Computed values

At the r²SCAN level, MgMn2AlGe2 in No. 99 shows a total magnetic moment of 0.00 μB/formula unit. At the PBE level, Cu2SnGeO6 in No. 146 (remark: another spin order may be lower) shows a total magnetic moment of 2.0 μB/formula unit. At the r2SCAN+rVV10 level, RaPb2Cl6 in No. 71 shows a total magnetic moment of 0.00 μB/formula unit. At the SCAN level, PtCoNi6 in No. 166 (remark: another spin order may be lower) shows a total magnetic moment of 6.18 μB/formula unit. According to HSE06, NaAuS in No. 63 has a total magnetic moment of 0.00 μB/formula unit. According to r²SCAN, BaBiBS4 in No. 12 has a total magnetic moment of 0.00 μB/formula unit. At the r2SCANh level, Ag16Cu8SbP7S32 in I-4 shows a total magnetic moment of 0.00 μB/formula unit. According to r²SCAN, Ba3SrIr2O9 in No. 15 has a total magnetic moment of 0.00 μB/formula unit. At the r²SCAN level, V5Cr4Ru in P4/mmm (remark: the magnetic order is undecided) shows a total magnetic moment of 1.97 μB/formula unit. At the HSE06 level, Ac2AlTiO6 in No. 139 shows a total magnetic moment of 0.00 μB/formula unit. At the r²SCAN level, Cu2C in No. 65 shows a total magnetic moment of 0.00 μB/formula unit. According to r2SCAN+rVV10, Cr2SnS4 in P2/m has a total magnetic moment of 6.0 μB/formula unit. According to r2SCAN+D4, C15 ZrCr2 (remark: in its own antiferromagnetic order) has a total magnetic moment of 0.00 μB/formula unit. At the r²SCAN level, GdLu2AlC in P4/mmm shows a total magnetic moment of 0.00 μB/formula unit. According to r²SCAN, lithium chromium oxide in No. 63 has a total magnetic moment of 0.00 μB/formula unit. According to r²SCAN, cobalt aluminide in No. 10 (remark: another spin order may be lower) has a total magnetic moment of 0.66 μB/formula unit. According to r²SCAN, Sc4Te3Se in No. 65 has a total magnetic moment of 0.00 μB/formula unit. At the r²SCAN level, Hf6CoGe2 in No. 189 shows a total magnetic moment of 0.00 μB/formula unit. At the r2SCAN+U level, CsMnO2(OH) in Cmcm shows a total magnetic moment of 0.00 μB/formula unit. According to r²SCAN, La5Sb2Te in No. 123 has a total magnetic moment of 0.00 μB/formula unit. According to r²SCAN, Ca2CeO4 in Pbam has a total magnetic moment of 0.00 μB/formula unit. According to r²SCAN, Ra2SrTi2O7 in No. 139 has a total magnetic moment of 0.00 μB/formula unit. At the rev-vdW-DF2 level, Au2O(SeO3)2 in No. 32 shows a total magnetic moment of 0.00 μB/formula unit. At the r²SCAN level, Hf4InBi2N2 in No. 194 shows a total magnetic moment of 0.00 μB/formula unit.